Ag₂MgSiS₄ (No. 82) by DFT-PBEsol → zero-frequency electronic refractive index (directional average) 2.477